DFT results

* YAg2Zn5 (space group Immm): DFT-r2SCAN width of hyperbolic range 0.00 eV, mean interband ε2 from 800 to 2500 nm 50
* La₂PdN (space group Cmcm, #63): DFT-r2SCAN width of hyperbolic range 0.00 eV, mean interband ε2 from 800 to 2500 nm 18
* ScAu₄Zn₂Al (space group R-3m, #166): DFT-r2SCAN width of hyperbolic range 0.00 eV, mean interband ε2 from 800 to 2500 nm 45
* Ta2NbB4 (space group Immm): DFT-r2SCAN width of hyperbolic range 0.00 eV, mean interband ε2 from 800 to 2500 nm 33
* NbV₄Mo₃ (space group Pmmm, #47): DFT-r2SCAN width of hyperbolic range 0.00 eV, mean interband ε2 from 800 to 2500 nm 35
* PrMgPt (space group P-62m, #189): DFT-r2SCAN width of hyperbolic range 0.00 eV, mean interband ε2 from 800 to 2500 nm 39
* Mg₆Rh₂Au (space group P-3m1, #164): DFT-r2SCAN width of hyperbolic range 0.00 eV, mean interband ε2 from 800 to 2500 nm 34
* Fe₂Co₄Zn₂C (space group I4/mmm, #139): DFT-r2SCAN width of hyperbolic range 0.00 eV, mean interband ε2 from 800 to 2500 nm 39